Computed values

formula; space group; system; functional; remark; result
crystalline Nb3Hf/amorphous ZrO2; -; -; r2SCAN; a learned potential made the glass; "Φm of the separated electrode 4.278 eV; W_sep (unrelaxed) 3.611 J/m2"
Y2TeH4; No. 166; -; mBEEF; -; cell volume per atom 14.0 Å³/atom
TaCoAu2; No. 99; -; r2SCAN; -; "N_5d(EF) of Ta in states/(eV·Ta atom) 1.09; N_3d(EF) of Co in states/(eV·Co atom) 0.52; N_5d(EF) of Au in states/(eV·Au atom) 0.12"
ilmenite-type MgSiO3; -; Si(i), at the chemical potential limit most favorable to the defect; r²SCAN with HSE06 band edges; -; "formation energy (charge +4, Fermi level at VBM) -10.95 eV; formation energy (charge +1, Fermi level at VBM) 3.77 eV; formation energy (charge 0, Fermi level at VBM) 10.14 eV; formation energy (charge -1, Fermi level at VBM) 17.49 eV; formation energy (charge -2, Fermi level at VBM) 24.14 eV"
Sr2ZnSnS5; Cmc21; -; r2SCAN; -; "44 component of the elastic stiffness tensor in Voigt notation 26.0 GPa; 55 component of the elastic stiffness tensor in Voigt notation 31.9 GPa; 66 component of the elastic stiffness tensor in Voigt notation 26.9 GPa"
CdAl4As4S; R3m; -; a search for surface states (r²SCAN); -; "calculated energy depth to which empty surface states extend into the bandgap 0.47 eV; calculated extent of occupied surface states into the band gap 0.00 eV; calculated energy range of the band gap covered by surface states 0.47 eV"
CaLa2S2F4; I4/mmm; at 600 K; r2SCAN; -; "median phonon MFP for thermal transport 7.8 nm; median phonon group velocity (heat-carrying modes) 2.9 km s⁻¹; median relaxation time of heat-carrying phonons 2.8 ps"
Cmcm YSi(010) on Pnma SrCaGe(100); -; -; r²SCAN+rVV10; -; "minimum atom–atom distance between film and substrate 2.98 angstrom; interface dipole potential 0.735 eV"
Ir5CoAl4; No. 123; pressurized to 5 GPa; r2SCAN; -; "density of states N(E) averaged over approximately EF ± 0.2 eV 0.270 states/eV per atom; spin polarisation near the Fermi level -33.44 %; largest on-site spin moment 2.180 μB"
Ca0.5Sr3.5IrO6; No. 167; configurationally random alloy; r2SCAN; -; "mean magnitude of ms(Ir) inside atomic spheres 0.46 μB; mean magnitude of ms(O) inside atomic spheres 0.05 μB"
ullmannite-type BiIrS; -; -; r2SCAN; -; "clamped-ion dielectric permittivity ε(∞) 19.4; ε0 − ε∞ 6.42; refractive index 4.40; double refraction 0.000; sub-bandgap reflectance 0.397; clamped-ion polarisability 12.1 Å³ per formula unit"
Mn2Sn; No. 139; -; HSE06; doubtful: it relaxed to a cell whose proportions differ from the given one's by over 8%; compression modulus 68 GPa
Ba2AgP; R-3m; -; r²SCAN+rVV10; -; "Ba phonon band center 79 cm-1; Ag phonon band center 51 cm-1; P phonon band center 183 cm-1"
substitutional Zn on Ge or Si sites at the Ge/Si(111) interface; -; 1.95×10¹⁴ cm⁻²; r2SCAN; -; "energy of the substitutional solute deep inside the Si region, relative to the primary interface site 0.83 eV; relative energy ΔE (Si site, Si atomic layer 6, main interface site = 0) 0.83 eV; energy for Si-site substitution in the third atomic layer of Si with respect to the main interfacial site 0.74 eV; energy difference ΔE (substitutional site in the 2nd Si atomic plane minus main interfacial site) 0.68 eV; energy change on moving the impurity from the main interface site to a substitutional site in the first silicon atomic layer 0.52 eV; energy change on moving the impurity from the main interface site to a substitutional site in the first germanium atomic layer 0.10 eV"
CuMnP2O7; No. 5; -; r²SCAN+U; -; "energy above the convex hull 30 meV/atom; density 3.95 g/cm3"
Li2YNpS4; No. 10; -; r2SCAN; -; "energy above the convex hull 22 meV/atom; energy of cohesion 4.94 eV per atom; density 4.60 g/cm3; ΔEf with SOC -1.980 eV per atom"
elpasolite Cs2LiLaCl6; Fm-3m; -; Slack's formula on r²SCAN+rVV10's elastic constants; -; κL (Slack, 300 K) 1.3 W m⁻¹ K⁻¹
HfSnPtTe6; No. 8; -; vdW-DF3-opt1; doubtful: the gap is so narrow that the bands may be crossed or inverted; calculated lowest direct bandgap 0.398 eV
P21/m TaSe3(001) on Ia-3 In2O3(100); -; -; r²SCAN+rVV10; -; "minimum atom–atom distance between film and substrate 1.81 angstrom; interface dipole potential -0.175 eV"
Te2SO4F6; No. 19; -; r2SCAN; -; "largest thickness-shear coupling k² 4.9 %; highest e31,f under substrate clamping 0.21 C m⁻²; maximum energy harvesting figure of merit 0.76 GPa"
C8H8Cl2CoN4; No. 98; -; r²SCAN+rVV10; -; "slope of Eg versus pressure -24.5 meV/GPa; calculated ∂Eg/∂(ln V) 0.45 eV; calculated aV (lowest direct gap) 0.44 eV; volume dependence of the magnetic moment, ∂ln m/∂ln V 0.00; B 18.4 GPa"
Ag2PdF6(1 1 0) slab; No. 136; F termination above 2 F; r2SCAN; -; tensile surface stress τ averaged over in-plane directions 0.7 N/m
amorphous Si1O1.71N0.19 on GaAs; -; -; dielectric-dependent PBE0; "a learned potential made the glass; this method failed its lab check"; calculated forbidden gap width of the dielectric 8.546 eV
La6Mg23S; No. 225; -; r2SCAN; -; "Re εr at 633 nm wavelength -16; imaginary part of the dielectric function at 633 nm 19"
BaMg3Rh2; No. 191; -; r2SCAN; -; "Ba 5p PDOS per atom integrated over occupied states 6.0; barycentre of the filled part of the Ba 5p band referenced to the Fermi energy -13.88 eV; Rh 4d PDOS per atom integrated over occupied states 9.1; barycentre of the filled part of the Rh 4d band referenced to the Fermi energy -1.71 eV"
WMoSi2C4; P3m1; -; r2SCAN; -; formation energy from the elements 0.12 eV per atom
Zr3In; No. 194; -; LDA; -; density of states N(E) averaged over approximately EF ± 0.2 eV 0.947 states/eV per atom
Rb2CoSe2; No. 72; at a temperature of 300 K; r²SCAN+rVV10; -; "lattice contribution to the thermal conductivity along a within one grain of size 100 nm 0.74 W m⁻¹ K⁻¹; lattice thermal conductivity along the b axis within a single 100 nm grain 0.67 W m⁻¹ K⁻¹; κL ∥ c (within one 100 nm grain) 1.4 W m⁻¹ K⁻¹"
ordered Sr0.5Ca0.5; No. 51; -; r2SCAN; -; "intraband plasma frequency 1.37 eV; √⟨v_F²⟩ 2.89 ×10⁵ m/s; figure of merit ρ0λ 86.8 ×10⁻¹⁶ Ω m²; lowest Drude plasma frequency 1.18 eV; maximum plasma frequency 1.64 eV; resistivity–mean free path product along the best axis 62.0 ×10⁻¹⁶ Ω m²"
AgCrNpO6; No. 163; -; HSE06; -; calculated energy gap for one spin direction 3.39 eV
NH4CuWSe4; No. 1; -; r²SCAN+rVV10; -; "W 5d PDOS per atom integrated over occupied states 4.4; band center ε_5d − E_VBM of occupied W states -3.22 eV; Se 4p PDOS per atom integrated over occupied states 4.5; band center ε_4p − E_VBM of occupied Se states -2.71 eV"
C28H24CoN18; No. 2; -; r²SCAN+rVV10; -; "24 component of the elastic stiffness tensor in Voigt notation 0.6 GPa; 25 component of the elastic stiffness tensor in Voigt notation 1.4 GPa; 26 component of the elastic stiffness tensor in Voigt notation 5.2 GPa; 34 component of the elastic stiffness tensor in Voigt notation -3.7 GPa; 35 component of the elastic stiffness tensor in Voigt notation 2.7 GPa; 36 component of the elastic stiffness tensor in Voigt notation -3.6 GPa"